Simulation summary

[GGA-PBEsol] In2Au3Sb5 in R3m: volume of the unit cell (hexagonal axes) = 921.8 Å³, number of atoms in the cell = 30
[optB88-vdW] rock-salt yttrium monosulfide: volume of the unit cell (8 atoms) = 169.4 Å³, volume per atom = 21.17 Å³
[vdW-DF2] GaCdZnAgTe4 in Pm: volume of the unit cell (Z = 1) = 286.8 Å³
[r²SCAN] Ti2BS in P63/mmc: volume of the unit cell (8 atoms) = 106.2 Å³